{"compound": "HfNbTaTiC4", "space_group": "P-1, triclinic", "method": "DFT (PBEsol)", "cell volume [Å³]": 176.2, "number of formula units Z": 2, "volume per atom [Å³]": 11.01}
{"compound": "yttrium oxytelluride", "space_group": "I4/mmm, tetragonal", "method": "r2SCAN meta-GGA", "volume of the unit cell (Z = 2) [Å³]": 191.9}
{"compound": "K2Ra2V3F12", "space_group": "R-3m, rhombohedral", "method": "r²SCAN+rVV10", "conventional cell volume (hexagonal axes, 57 atoms) [Å³]": 828.8}
{"compound": "palladium silicide", "space_group": "P63/mmc, hexagonal", "method": "r2SCAN meta-GGA", "cell volume V (Z = 2) [Å³]": 84.90}
{"compound": "Al4PAs2Sb", "space_group": "P-42m, tetragonal", "method": "vdW-DF3-opt2", "cell volume [Å³]": 192.0, "number of formula units Z": 1}
{"compound": "Ni4GeSi3", "space_group": "Pm, monoclinic", "method": "GFN1-xTB (tight binding)", "remark": "doubtful: it relaxed to a cell whose proportions differ from the given one's by over 8%", "unit cell volume (8 atoms) [Å³]": 110.5, "volume per atom [Å³]": 13.82}
{"compound": "antimony trifluoride", "space_group": "Ama2, orthorhombic", "method": "rev-vdW-DF2", "remark": "doubtful: two programs disagree under rev-vdW-DF2", "unit-cell volume [Å³]": 248.9, "number of formula units Z": 4}
{"compound": "In2(O2)F6", "space_group": "Fmmm, orthorhombic", "method": "r²SCAN+rVV10", "volume of the unit cell [Å³]": 674.8, "number of formula units Z": 4}
{"compound": "Ba2SrWO6", "space_group": "I4/m", "method": "r²SCANh", "volume of the conventional unit cell [Å³]": 314.4, "number of atoms in the cell": 20}
{"compound": "CsPbLuF6", "space_group": "C2/m", "method": "DFT (PBE)", "unit cell volume [Å³]": 599.4, "number of formula units Z": 4, "volume per atom [Å³]": 16.65}
{"compound": "Mn3Au", "space_group": "P63/mmc", "method": "r2SCAN meta-GGA", "unit cell volume [Å³]": 125.0, "number of atoms in the cell": 8, "volume per atom [Å³]": 15.62}
{"compound": "InGa3P4", "space_group": "P3m1", "method": "GFN1-xTB (tight binding)", "unit cell volume [Å³]": 370.8, "number of formula units Z": 2, "volume per atom [Å³]": 23.17}
{"compound": "In4BNAs4", "space_group": "R3m, rhombohedral", "method": "DFT (PBEsol)", "volume of the conventional unit cell (hexagonal axes) [Å³]": 673.4, "number of atoms in the cell": 30, "volume per atom [Å³]": 22.45}
{"compound": "Pd4AuTl2Se2", "space_group": "P4/mmm, tetragonal", "method": "r²SCAN+rVV10", "volume of the conventional unit cell (9 atoms) [Å³]": 176.7}
{"compound": "K3Ag3As2", "space_group": "R-3m", "method": "HSE06 hybrid DFT", "cell volume (hexagonal axes) [Å³]": 685.1, "number of atoms in the cell": 24, "volume per atom [Å³]": 28.55}
{"compound": "Mg7Zn", "space_group": "P-6m2, hexagonal", "method": "PET-MAD-S 1.6 (machine-learned potential)", "unit-cell volume [Å³]": 170.3, "number of formula units Z": 1}